Ru2FeSn in Fm-3m was studied in DFT (r2SCAN), where its single-crystal elastic constant C11 equals 319 GPa, its single-crystal elastic constant C12 equals 169 GPa and its single-crystal elastic constant C44 equals 124 GPa.
Within DFT (r2SCAN), Ti3Zn2O (titanium zinc oxide) in P4_132 is found to have a single-crystal elastic constant C11 of 281 GPa, a single-crystal elastic constant C12 of 84.4 GPa and a single-crystal elastic constant C44 of 105 GPa.
Ca3Au2Si3 (calcium gold silicide) in Cmcm was studied in DFT (r2SCAN), where its single-crystal elastic constant C44 equals 34.8 GPa, its single-crystal elastic constant C55 equals 51.1 GPa and its single-crystal elastic constant C66 equals 37.3 GPa.
Within DFT (r2SCAN), the Ca-Mg-Pd compound Ca2MgPd2 in Immm is found to have a single-crystal elastic constant C44 of 19.5 GPa, a single-crystal elastic constant C55 of 27.1 GPa and a single-crystal elastic constant C66 of 30.4 GPa.
Within r²SCAN+U, Cs2KMnF6 (cesium potassium manganese fluoride) in I4/mmm is found to have a single-crystal elastic constant C11 of 63.6 GPa, a single-crystal elastic constant C12 of 34.3 GPa, a single-crystal elastic constant C13 of 20.6 GPa, a single-crystal elastic constant C33 of 74.2 GPa, a single-crystal elastic constant C44 of 15.5 GPa and a single-crystal elastic constant C66 of 22.8 GPa.
the Pd-Al compound Pd5Al in Pnma was studied in DFT (r2SCAN), where its single-crystal elastic constant C11 equals 271 GPa, its single-crystal elastic constant C12 equals 158 GPa, its single-crystal elastic constant C13 equals 105 GPa, its single-crystal elastic constant C22 equals 228 GPa, its single-crystal elastic constant C23 equals 152 GPa and its single-crystal elastic constant C33 equals 274 GPa.
Within r²SCAN+rVV10, BiSb3Te6 in P2_1/m is found to have a single-crystal elastic constant C11 of 44.8 GPa, a single-crystal elastic constant C12 of 19.6 GPa, a single-crystal elastic constant C13 of 23.2 GPa, a single-crystal elastic constant C22 of 61.8 GPa, a single-crystal elastic constant C23 of 12.4 GPa and a single-crystal elastic constant C33 of 25.7 GPa.
Within DFT (r2SCAN), Ca2N2S in C2/c is found to have a single-crystal elastic constant C46 of -15.4 GPa.
Rb4In2S5 (rubidium indium sulfide) in P-1 was studied in r²SCAN+rVV10, where its single-crystal elastic constant C45 equals 1.7 GPa, its single-crystal elastic constant C46 equals 0.6 GPa and its single-crystal elastic constant C56 equals 0.3 GPa.
Cr2Pt8P in P4/mmm was studied in DFT (r2SCAN), where its single-crystal elastic constant C11 equals 326 GPa, its single-crystal elastic constant C12 equals 206 GPa, its single-crystal elastic constant C13 equals 178 GPa, its single-crystal elastic constant C33 equals 333 GPa, its single-crystal elastic constant C44 equals 74.4 GPa and its single-crystal elastic constant C66 equals 128 GPa.
Within r²SCAN+rVV10, Na3Ca3AlAs4 (sodium calcium aluminum arsenide) in P6_3mc is found to have a single-crystal elastic constant C11 of 75.5 GPa, a single-crystal elastic constant C12 of 28.9 GPa, a single-crystal elastic constant C13 of 20.7 GPa, a single-crystal elastic constant C33 of 83.4 GPa and a single-crystal elastic constant C44 of 21.6 GPa.
FePt2O6 (iron platinum oxide) in P-31m was studied in DFT (r2SCAN), where its single-crystal elastic constant C11 equals 347 GPa, its single-crystal elastic constant C12 equals 174 GPa, its single-crystal elastic constant C13 equals 147 GPa, its single-crystal elastic constant C33 equals 202 GPa, its single-crystal elastic constant C44 equals 96.7 GPa and its single-crystal elastic constant C15 equals -24.5 GPa.
Sc2CoPdGa4 in Amm2 was studied in DFT (r2SCAN), where its single-crystal elastic constant C11 equals 157 GPa, its single-crystal elastic constant C12 equals 110 GPa, its single-crystal elastic constant C13 equals 75.9 GPa, its single-crystal elastic constant C22 equals 187 GPa, its single-crystal elastic constant C23 equals 61.3 GPa and its single-crystal elastic constant C33 equals 184 GPa.
the Co-Ga compound Co5Ga in C2/m was studied in DFT (r2SCAN), where its single-crystal elastic constant C44 equals 141 GPa, its single-crystal elastic constant C55 equals 68.0 GPa, its single-crystal elastic constant C66 equals 136 GPa, its single-crystal elastic constant C15 equals 49.6 GPa, its single-crystal elastic constant C25 equals 2.4 GPa and its single-crystal elastic constant C35 equals -54.4 GPa.
MgTi2O2(PO4)2 in P2_1/c was studied in DFT (r2SCAN), where its single-crystal elastic constant C11 equals 250 GPa, its single-crystal elastic constant C12 equals 83.6 GPa, its single-crystal elastic constant C13 equals 88.5 GPa, its single-crystal elastic constant C22 equals 161 GPa, its single-crystal elastic constant C23 equals 73.9 GPa and its single-crystal elastic constant C33 equals 170 GPa.
Y2SeS in R3m was studied in DFT (r2SCAN), where its single-crystal elastic constant C11 equals 149 GPa, its single-crystal elastic constant C12 equals 46.0 GPa, its single-crystal elastic constant C13 equals 62.7 GPa, its single-crystal elastic constant C33 equals 160 GPa, its single-crystal elastic constant C44 equals 65.5 GPa and its single-crystal elastic constant C14 equals -11.5 GPa.